DFT results

1. trigonal Mn4NCl5 (P31m): r²SCAN+U magnetic moment 0.00 μB/formula unit
2. monoclinic KMgPdCl6 (C2): r²SCAN+rVV10 magnetic moment 0.00 μB/formula unit
3. ZnB28N28 (P321): r²SCAN+D4 magnetic moment 0.00 μB/formula unit
4. TbSeI (Pmmn): rev-vdW-DF2 (remark: 4f moments left out) magnetic moment 0.00 μB/formula unit
5. tetragonal MnCoRh6 (P4/mmm): r²SCAN magnetic moment 0.00 μB/formula unit
6. trigonal LaY6Ni (P-3m1): r²SCAN magnetic moment 0.00 μB/formula unit
7. orthorhombic AgCuMn2Cr2O8 (Imm2): r²SCAN+U magnetic moment 12.00 μB/formula unit
8. trigonal NbV7Te8 (P-3m1): r²SCAN+rVV10 magnetic moment 0.00 μB/formula unit
9. monoclinic UO2(OH)2·H2O (Cm): r²SCAN+rVV10 magnetic moment 0.00 μB/formula unit
10. VAsI (P-6m2): rev-vdW-DF2 (remark: another spin order may be lower) magnetic moment 2.00 μB/formula unit
11. orthorhombic Cs2BaAu4 (Immm): r²SCAN magnetic moment 0.00 μB/formula unit
12. orthorhombic ZnAl3GeN5 (P2221): r²SCAN magnetic moment 0.00 μB/formula unit
13. tetragonal Y5Pd2Bi (I4/mcm): r²SCAN+rVV10 magnetic moment 0.00 μB/formula unit
14. hexagonal MgZr16HgC8Te6 (P-6): r²SCAN magnetic moment 0.00 μB/formula unit
15. cubic perovskite thallium manganese chloride: PBE+U magnetic moment 0.00 μB/formula unit
16. triclinic MgScV2O6 (P1): r²SCAN+U magnetic moment 3.0 μB/formula unit
17. tetragonal SrCuO2: r²SCAN+U magnetic moment 0.00 μB/formula unit
18. Zr2Si2Te3Se4 (P-1): r²SCAN+rVV10 magnetic moment 0.00 μB/formula unit
19. dolomite-type SrSn(BO3)2: r²SCAN+rVV10 magnetic moment 0.00 μB/formula unit
20. monoclinic Tl3BSe3 (P21/m): r²SCAN magnetic moment 0.00 μB/formula unit
21. Fe2GeS4 (Pnma): r²SCAN magnetic moment 0.00 μB/formula unit
22. tetragonal Rb4PtO4 (I4/m): r²SCAN magnetic moment 2.00 μB/formula unit
23. rhombohedral MgMnIn4Se8 (R3m): SCAN+rVV10 (remark: other calculations of this phase find no net moment) magnetic moment 4.98 μB/formula unit
24. trigonal Co2AgGa2 (P-3m1): PBEsol magnetic moment 0.27 μB/formula unit